Computed values

TiIr2Al (I4/mmm) was studied in OFR2, where its volume of the unit cell (Z = 2) equals 113.0 Å³.